DFT results

GdRhI (space group P-3m1) | r2SCAN+rVV10 | unit cell volume (6 atoms) 174.8 Å³
Sm₂Ga₂Se (space group R-3m) | DFT-r2SCAN | cell volume V (hexagonal axes, Z = 3) 352.2 Å³
Cu₄Si₂SeS₅ (space group Cm) | DFT-r2SCAN | unit cell volume (24 atoms) 431.2 Å³
ScInGa₂O₆ (space group P-3m1) | SevenNet-0 (machine-learned potential) | cell volume 116.6 Å³ | number of formula units Z 1
LiNbO3-type ZnTiO₃ (space group R3c) | SevenNet-0 (machine-learned potential) | unit cell volume (hexagonal axes) 319.5 Å³ | number of atoms in the cell 30
Na₅LuW₄O₁₆ (space group I4₁/a) | DFT-r2SCAN | cell volume V 1450 Å³ | number of formula units Z 4
NbV3O10 (space group Pm) | rVV10 | unit cell volume 182.8 Å³ | number of atoms in the cell 14 | volume per atom 13.06 Å³
VRuPt₂ (space group P4/mmm) | r2SCAN+rVV10 (remark: doubtful) | unit cell volume 56.36 Å³ | number of atoms in the cell 4
AgSbF₆ (space group R-3) | DFT-PBEsol | volume of the unit cell (hexagonal axes) 424.7 Å³ | number of atoms in the cell 24
MgScCu (space group I4mm) | DFT-HSE06 | conventional cell volume (6 atoms) 114.7 Å³
CdPbSb₂ (space group I-42d) | DFT-r2SCAN | cell volume V (Z = 4) 586.2 Å³
BaMn₂Sb₂ (space group I4/mmm) | HSEsol | unit cell volume 278.0 Å³ | number of formula units Z 2
Mg3CdS4 (space group P-43m) | r2SCAN+rVV10 | cell volume 184.8 Å³ | number of atoms in the cell 8
Ba₂B₆O₉(OH)₄ (space group P2₁) | optB86b-vdW | volume of the conventional unit cell 493.5 Å³ | number of formula units Z 2 | volume per atom 9.870 Å³
SrCu2O2 (space group I41/amd) | DFT-HSE06 | volume of the conventional unit cell 296.0 Å³ | number of formula units Z 4 | volume per atom 14.80 Å³
CaTiPb₂O₆ (space group P4mm) | DFT-r2SCAN | cell volume V (Z = 1) 141.1 Å³ | volume per atom 14.11 Å³
VPt (space group P4/mmm) | DFT-r2SCAN | cell volume V (Z = 1) 28.00 Å³
V₅Mn₄Co (space group P4/mmm) | DFT-r2SCAN | volume of the unit cell (Z = 1) 128.7 Å³
CoRu3Si8 (space group Pm-3m) | SevenNet-l3i5 (machine-learned potential) | cell volume V (12 atoms) 176.7 Å³
Au₆Si₂O₇ (space group P2/c) | DFT-r2SCAN | cell volume V (Z = 2) 425.9 Å³ | volume per atom 14.20 Å³
Hg₂Be₂SeTe₃ (space group P3m1) | DFT-r2SCAN | volume of the conventional unit cell 219.3 Å³ | number of formula units Z 1
ZrTiS₄ (space group P-4m2) | SevenNet-0 (machine-learned potential) (remark: doubtful) | volume of the unit cell 115.3 Å³ | number of formula units Z 1
K₂Cu₄Si₃Te₉ (space group Im-3) | r2SCAN+rVV10 | unit cell volume (72 atoms) 2272 Å³
TaPtS₄ (space group P2/m) | r2SCAN+rVV10 | volume of the unit cell (6 atoms) 120.1 Å³